DFT results

r2SCAN predicts that tetragonal VFe2Al5 in No. 139 has a cell volume V (Z = 2) of 217.4 Å³ and a volume per atom of 13.59 Å³.
r2SCAN gives orthorhombic CoPTe in No. 61 a volume of the conventional unit cell of 404.2 Å³ and a number of atoms in the cell of 24.
PET-OMat-S (machine-learned potential) gives cubic MnZnSc4Se8 in No. 216 a volume of the conventional unit cell of 1374 Å³ and a number of formula units Z of 4.
HSE06 gives hexagonal germanium oxide a unit-cell volume (9 atoms) of 126.6 Å³.
HISS predicts that rhombohedral ZnScSe2 in No. 166 has a unit cell volume (hexagonal axes, Z = 3) of 248.8 Å³ and a volume per atom of 20.74 Å³.
HSEsol predicts that rock-salt PbSe in Fm-3m has a unit cell volume (Z = 4) of 226.5 Å³ and a volume per atom of 28.31 Å³.
LDA gives tetragonal Cs2PdH2 in No. 139 a volume of the unit cell (10 atoms) of 237.0 Å³.
SCAN predicts that trigonal ordered Sn0.25Si0.75 in No. 156 has a cell volume V (4 atoms) of 93.24 Å³.